{"formula": "antifluorite Be2C", "case": "under uniaxial strain of -0.8% in the [111] direction", "xc": "PBEsol on HSE06 bands + SOC", "mean mobility of electrons over crystal directions at 300 K [cm² V⁻¹ s⁻¹]": 2225, "longitudinal electron mobility (parallel to stress, 300 K) [cm² V⁻¹ s⁻¹]": 2229, "electron mobility μe at 300 K averaged over directions normal to the stress axis [cm² V⁻¹ s⁻¹]": 2222, "orientation-averaged mobility of holes at 300 K [cm² V⁻¹ s⁻¹]": 962.5, "300 K mobility of holes in the loading direction [cm² V⁻¹ s⁻¹]": 1456, "mean hole mobility transverse to the applied stress at 300 K [cm² V⁻¹ s⁻¹]": 715.9}
{"formula": "trigonal AlBP2", "sg": "P3m1, No. 156", "case": "(11-20) in-plane biaxial strain of -1%", "xc": "PBEsol on HSE06 bands + SOC", "mean mobility of electrons over crystal directions at 300 K [cm² V⁻¹ s⁻¹]": 818.1, "electron mobility at 300 K averaged over directions in the strained plane [cm² V⁻¹ s⁻¹]": 690.0, "out-of-plane electron mobility at 300 K under in-plane strain [cm² V⁻¹ s⁻¹]": 1074, "orientation-averaged mobility of holes at 300 K [cm² V⁻¹ s⁻¹]": 391.1, "⟨μh⟩ in the strained plane (300 K) [cm² V⁻¹ s⁻¹]": 454.1, "μp normal to the strained plane at 300 K [cm² V⁻¹ s⁻¹]": 265.2}
{"formula": "antifluorite Na2Se", "case": "at 2 GPa", "xc": "PBEsol on HSE06 bands + SOC", "mean mobility of electrons over crystal directions at 300 K [cm² V⁻¹ s⁻¹]": 128.5}
{"formula": "tetragonal ordered AlAs0.5Sb0.5", "sg": "P-4m2, No. 115", "case": "(001) in-plane biaxial strain of +0.75%", "xc": "PBEsol on HSE06 bands + SOC", "mean mobility of electrons over crystal directions at 300 K [cm² V⁻¹ s⁻¹]": 1432, "electron mobility at 300 K averaged over directions in the strained plane [cm² V⁻¹ s⁻¹]": 1437, "out-of-plane electron mobility at 300 K under in-plane strain [cm² V⁻¹ s⁻¹]": 1423}
{"formula": "BeZnS2", "sg": "P3m1", "case": "+1% uniaxial strain along [0001]", "xc": "PBEsol on HSE06 bands + SOC", "mean mobility of electrons over crystal directions at 300 K [cm² V⁻¹ s⁻¹]": 76.60, "longitudinal electron mobility (parallel to stress, 300 K) [cm² V⁻¹ s⁻¹]": 70.78, "electron mobility μe at 300 K averaged over directions normal to the stress axis [cm² V⁻¹ s⁻¹]": 79.51, "orientation-averaged mobility of holes at 300 K [cm² V⁻¹ s⁻¹]": 51.56, "300 K mobility of holes in the loading direction [cm² V⁻¹ s⁻¹]": 34.15, "mean hole mobility transverse to the applied stress at 300 K [cm² V⁻¹ s⁻¹]": 60.26}
{"formula": "rhombohedral GaBP2", "sg": "R3m, No. 160", "case": "shear strain of +5.4% between the [0001] and [1-100] directions", "xc": "PBEsol on HSE06 bands + SOC", "mean mobility of electrons over crystal directions at 300 K [cm² V⁻¹ s⁻¹]": 451.0, "orientation-averaged mobility of holes at 300 K [cm² V⁻¹ s⁻¹]": 524.8}
{"formula": "w-BN", "sg": "P63mc, No. 186", "xc": "PBEsol on HSE06 bands + SOC", "mean mobility of electrons over crystal directions at 300 K [cm² V⁻¹ s⁻¹]": 2493, "basal-plane component of the electron mobility tensor at 300 K [cm² V⁻¹ s⁻¹]": 2272, "electron mobility (∥ c, 300 K) [cm² V⁻¹ s⁻¹]": 2935, "orientation-averaged mobility of holes at 300 K [cm² V⁻¹ s⁻¹]": 486.7, "mobility of holes parallel to the basal plane at T = 300 K [cm² V⁻¹ s⁻¹]": 548.9, "c-axis hole mobility at 300 K [cm² V⁻¹ s⁻¹]": 362.5, "measured": "BN (cubic, F-43m): electron mobility = 200 cm²/(V s) (300 K), hole mobility = 500 cm²/(V s) (300 K, p-type, acceptor concentration 5e18 cm-3), hole mobility = 500 cm²/(V s) (5e+18 carriers per cm³, Hall mobility, p-type); BN (zincblende, F-43m): electron mobility = 200 cm²/(V s) (n-type, highest achieved, donor density 6e16 cm-3)"}
{"formula": "2H-SnS2", "sg": "P-3m1", "xc": "PBEsol on HSE06 bands + SOC", "mean mobility of electrons over crystal directions at 300 K [cm² V⁻¹ s⁻¹]": 75.10, "basal-plane component of the electron mobility tensor at 300 K [cm² V⁻¹ s⁻¹]": 79.97, "electron mobility (∥ c, 300 K) [cm² V⁻¹ s⁻¹]": 65.36, "electron mobility at 300 K averaged over directions in the strained plane [cm² V⁻¹ s⁻¹]": 79.97, "out-of-plane electron mobility at 300 K under in-plane strain [cm² V⁻¹ s⁻¹]": 65.36, "orientation-averaged mobility of holes at 300 K [cm² V⁻¹ s⁻¹]": 15.82, "measured": "electron mobility = 50 cm²/(V s) (single crystal), electron mobility = 46 cm²/(V s) (single crystal, 298 K, n-type, vapor transport, annealed 500 C in sulfur), electron mobility = 46 cm²/(V s) (single crystal, 298 K, n-type, vapor transport, annealed 500 C in <1 atm sulfur)"}